[r2SCAN+rVV10 with HSE06 band edges] Al1 As1 Cd1 Se1 [R3m, #160], Al-site Fe: E_ZPL (hole capture, initial charge -1) = 1.30 eV, Franck–Condon relaxation energy on hole trapping by the -1 charge state = 0.12 eV, emission maximum assuming radiative hole capture by a center of charge -1 = 1.17 eV, full width at half maximum of the emission band at room temperature for hole capture at charge -1 = 0.19 eV
[r2SCAN with HSE06 band edges] Cu2 Se3 Si1 [Cc, #9], Cu-site Pm, site 4a at 0 0.09 0 (remark: further charges may be stable): zero-phonon line for electron capture in charge state +1 = 0.76 eV, relaxation energy E_rel (electron capture, initial charge +1) = 0.80 eV
[r2SCAN with HSE06 band edges] ferroelectric LiNbO₃, O-site C (remark: further charges may be stable): E_ZPL (hole capture, initial charge -2) = 3.09 eV, average phonon energy ⟨ħω⟩ for hole trapping at a defect of charge -2 = 71 meV, emission maximum assuming radiative hole capture by a center of charge -2 = 2.11 eV
[r2SCAN with HSE06 band edges] Ba1 In2 O4 [P2₁/m, #11], In-on-Ba antisite (remark: further charges may be stable): E_ZPL (hole capture, initial charge -1) = 2.63 eV, Franck–Condon relaxation energy on hole trapping by the -1 charge state = 1.11 eV, average phonon energy ⟨ħω⟩ for hole trapping at a defect of charge -1 = 34 meV, lower bound on the electron–phonon coupling strength (Huang–Rhys S) for hole capture at defect charge -1 = 32.9, classical hole capture barrier from the configuration coordinate diagram (initial charge -1) = 0.52 eV, emission maximum assuming radiative hole capture by a center of charge -1 = 1.52 eV
[r2SCAN with HSE06 band edges] Ge5 Si11 [Cm, #8], missing Si atom, site 2a at 1.0 0 0.5: E_ZPL (hole capture, initial charge -1) = 0.58 eV, Franck–Condon relaxation energy on hole trapping by the -1 charge state = 0.21 eV, average phonon energy ⟨ħω⟩ for hole trapping at a defect of charge -1 = 22 meV, lower bound on the electron–phonon coupling strength (Huang–Rhys S) for hole capture at defect charge -1 = 9.7, classical hole capture barrier from the configuration coordinate diagram (initial charge -1) = 0.16 eV, emission maximum assuming radiative hole capture by a center of charge -1 = 0.37 eV
[r2SCAN with HSE06 band edges] monazite-type LaVO₄, O-site F, site 4e at 0.39 0.22 0.12 (remark: further charges may be stable): E_ZPL (hole capture, initial charge 0) = 3.59 eV, Franck–Condon relaxation energy on hole trapping by the 0 charge state = 1.17 eV, average phonon energy ⟨ħω⟩ for hole trapping at a defect of charge 0 = 72 meV, lower bound on the electron–phonon coupling strength (Huang–Rhys S) for hole capture at defect charge 0 = 16.2, classical hole capture barrier from the configuration coordinate diagram (initial charge 0) = 1.26 eV, emission maximum assuming radiative hole capture by a center of charge 0 = 2.42 eV
[DFT-HSE06] 2H-MoSe₂, H interstitial: E_ZPL (hole capture, initial charge 0) = 0.96 eV, Franck–Condon relaxation energy on hole trapping by the 0 charge state = 0.38 eV, average phonon energy ⟨ħω⟩ for hole trapping at a defect of charge 0 = 44 meV, lower bound on the electron–phonon coupling strength (Huang–Rhys S) for hole capture at defect charge 0 = 8.6, classical hole capture barrier from the configuration coordinate diagram (initial charge 0) = 0.22 eV, emission maximum assuming radiative hole capture by a center of charge 0 = 0.57 eV
[r2SCAN+rVV10 with HSE06 band edges] antiperovskite K₃OI, native O interstitial (remark: further charges may be stable): E_ZPL (hole capture, initial charge -1) = 1.84 eV, Franck–Condon relaxation energy on hole trapping by the -1 charge state = 1.97 eV
[r2SCAN with HSE06 band edges] Ca2MgWO6 [P21/c], Li on Ca's site: zero-phonon line for electron capture in charge state 0 = 3.57 eV, relaxation energy E_rel (electron capture, initial charge 0) = 1.42 eV, mean phonon energy Eph for capture of an electron by the 0 charge state = 51 meV, lower limit of the Huang-Rhys parameter for electron capture at q = 0 = 27.8, classical NMP barrier (e⁻ capture, initial charge state 0) = 0.81 eV, emission peak energy for radiative electron capture in charge state 0 = 2.15 eV
[r2SCAN with HSE06 band edges] O7 P2 Zr1 [Pnnm, #58], Li interstitial (remark: further charges may be stable; The perfect crystal gains by a distortion that a defect or a carrier set off in another calculation, so it is probably unstable at 0 K, and these numbers are for the undistorted form): E_ZPL (hole capture, initial charge 0) = 4.63 eV, Franck–Condon relaxation energy on hole trapping by the 0 charge state = 1.13 eV, average phonon energy ⟨ħω⟩ for hole trapping at a defect of charge 0 = 104 meV, lower bound on the electron–phonon coupling strength (Huang–Rhys S) for hole capture at defect charge 0 = 10.9, classical hole capture barrier from the configuration coordinate diagram (initial charge 0) = 2.69 eV, emission maximum assuming radiative hole capture by a center of charge 0 = 3.49 eV
[r2SCAN with HSE06 band edges] okayamalite (Ca₂SiB₂O₇), B-site Ge: E_ZPL (hole capture, initial charge -1) = 4.09 eV, Franck–Condon relaxation energy on hole trapping by the -1 charge state = 1.87 eV, average phonon energy ⟨ħω⟩ for hole trapping at a defect of charge -1 = 59 meV, lower bound on the electron–phonon coupling strength (Huang–Rhys S) for hole capture at defect charge -1 = 31.6, classical hole capture barrier from the configuration coordinate diagram (initial charge -1) = 0.66 eV, emission maximum assuming radiative hole capture by a center of charge -1 = 2.22 eV
[r2SCAN with HSE06 band edges] N2 Si1 Sr1 [P2₁/c, #14], N-site C, site 4e at 0.28 0.73 0.12: zero-phonon line for electron capture in charge state 0 = 2.53 eV, relaxation energy E_rel (electron capture, initial charge 0) = 0.76 eV, mean phonon energy Eph for capture of an electron by the 0 charge state = 74 meV, lower limit of the Huang-Rhys parameter for electron capture at q = 0 = 10.2, classical NMP barrier (e⁻ capture, initial charge state 0) = 1.03 eV, emission peak energy for radiative electron capture in charge state 0 = 1.77 eV
[r2SCAN with HSE06 band edges] clinopyroxene ZnSiO3 [C2/c], interstitial O: zero-phonon line for electron capture in charge state -1 = 2.54 eV, relaxation energy E_rel (electron capture, initial charge -1) = 1.70 eV, mean phonon energy Eph for capture of an electron by the -1 charge state = 81 meV, lower limit of the Huang-Rhys parameter for electron capture at q = -1 = 20.9, classical NMP barrier (e⁻ capture, initial charge state -1) = 0.11 eV
[r2SCAN with HSE06 band edges] Na2 O5 Te2 [C2/c, #15], O-site F, site 8f at 0.15 0.5 0.25: E_ZPL (hole capture, initial charge -1) = 2.39 eV, Franck–Condon relaxation energy on hole trapping by the -1 charge state = 1.56 eV, average phonon energy ⟨ħω⟩ for hole trapping at a defect of charge -1 = 29 meV, classical hole capture barrier from the configuration coordinate diagram (initial charge -1) = 0.11 eV, emission maximum assuming radiative hole capture by a center of charge -1 = 0.82 eV, full width at half maximum of the emission band at room temperature for hole capture at charge -1 = 0.70 eV
[r2SCAN with HSE06 band edges] calcium ferrite-type MgAl2O4 [Pnma], Mg vacancy (remark: further charges may be stable): zero-phonon line for electron capture in charge state -1 = 5.34 eV, relaxation energy E_rel (electron capture, initial charge -1) = 1.60 eV, mean phonon energy Eph for capture of an electron by the -1 charge state = 74 meV, lower limit of the Huang-Rhys parameter for electron capture at q = -1 = 21.7, classical NMP barrier (e⁻ capture, initial charge state -1) = 2.18 eV, emission peak energy for radiative electron capture in charge state -1 = 3.74 eV
[r2SCAN with HSE06 band edges] F1 O1 Y1 [Pnma, #62], native Y interstitial: E_ZPL (hole capture, initial charge +2) = 4.05 eV, Franck–Condon relaxation energy on hole trapping by the +2 charge state = 1.05 eV, average phonon energy ⟨ħω⟩ for hole trapping at a defect of charge +2 = 55 meV, classical hole capture barrier from the configuration coordinate diagram (initial charge +2) = 2.15 eV, emission maximum assuming radiative hole capture by a center of charge +2 = 3.00 eV, full width at half maximum of the emission band at room temperature for hole capture at charge +2 = 0.64 eV